Within DFT (r2SCAN), Cd2InGa3O8 (space group R-3m, rhombohedral) is found to have a conventional cell volume (hexagonal axes) of 503.2 Å³ and a number of formula units Z of 3. Within DFT (r2SCAN), Na2Bi5AuO11 (space group P4/mbm, tetragonal) is found to have a cell volume V (38 atoms) of 584.1 Å³ and a volume per atom of 15.37 Å³. Within DFT (LDA), RuCo (space group P2/m, monoclinic) (remark: doubtful) is found to have a volume of the conventional unit cell (6 atoms) of 68.75 Å³ and a volume per atom of 11.46 Å³. ZrTi2N3 (space group I4/mmm, tetragonal) was studied in DFT (r2SCAN), where its unit-cell volume equals 126.3 Å³ and its number of atoms in the cell equals 12. Within DFT (r2SCAN), Mg2PtSi (space group P63/mmc) is found to have a unit cell volume (8 atoms) of 134.3 Å³. Within PBE+D3(BJ), W3NbS4Te4 (space group Pm, monoclinic) is found to have a conventional cell volume of 259.5 Å³, a number of atoms in the cell of 12 and a volume per atom of 21.63 Å³. ZrTaTe6 (space group Pm, monoclinic) was studied in r²SCAN+rVV10, where its volume of the unit cell equals 226.2 Å³ and its number of atoms in the cell equals 8. Ba2Te3S (space group P1) was studied in DFT-PBEsol, where its volume of the conventional unit cell equals 219.5 Å³ and its number of formula units Z equals 1. Cs3SbO4 (space group Imm2, orthorhombic) was studied in DFT (r2SCAN), where its volume of the conventional unit cell (16 atoms) equals 423.3 Å³. K2AlH5 (space group P4/mmm, tetragonal) was studied in PET-OMAD-S (machine-learned potential), where its unit cell volume equals 120.7 Å³ and its number of atoms in the cell equals 8. Within PBE+D3(BJ), HfMoS4 (space group P-6m2, hexagonal) is found to have a unit cell volume of 115.1 Å³ and a number of atoms in the cell of 6. Within PET-OMat-S (machine-learned potential), Cu2As (space group P4/nmm) is found to have a cell volume (6 atoms) of 85.90 Å³. Within DFT-PBEsol, MnPd (space group P4/mmm, tetragonal) is found to have a unit-cell volume (2 atoms) of 28.03 Å³. Sc2Ni6B (space group R-3m, rhombohedral) was studied in DFT (r2SCAN), where its unit cell volume (hexagonal axes, Z = 3) equals 317.5 Å³. Within PET-OMat-S (machine-learned potential), Zr3Ga2 (space group P4/mbm, tetragonal) is found to have a unit cell volume of 201.0 Å³ and a number of formula units Z of 2. Within r²SCAN+D4, Ce2PH4 (space group R-3m, rhombohedral) is found to have a cell volume (hexagonal axes, Z = 3) of 277.2 Å³. ScZrCN (space group P4/mmm) was studied in DFT (r2SCAN), where its unit-cell volume equals 49.20 Å³ and its number of atoms in the cell equals 4. Within DFT (r2SCAN), Sc3NiIr2 (space group P-3m1, trigonal) is found to have a volume of the unit cell of 196.0 Å³ and a number of atoms in the cell of 12. ZrBr2 (space group P-1) was studied in r²SCAN+rVV10, where its cell volume V (18 atoms) equals 495.7 Å³. Within DFT (r2SCAN), In3Se2 (space group R-3m, rhombohedral) is found to have a volume of the unit cell (hexagonal axes) of 404.6 Å³, a number of atoms in the cell of 15 and a volume per atom of 26.97 Å³. Y3Mg3Pd2Pt (space group P-62m, hexagonal) was studied in DFT (r2SCAN), where its cell volume equals 194.0 Å³ and its number of atoms in the cell equals 9. DyFe6Ga6 (space group Immm, orthorhombic) was studied in DFT-PBE, where its unit cell volume (26 atoms) equals 370.0 Å³ and its volume per atom equals 14.23 Å³. PdAgZn2 (space group Fm-3m, cubic) was studied in DFT (r2SCAN), where its cell volume V equals 234.4 Å³ and its number of atoms in the cell equals 16. Within DFT-PBEsol, Rb2CaSnTe4 (space group I-42m) is found to have a unit cell volume of 585.0 Å³ and a number of atoms in the cell of 16.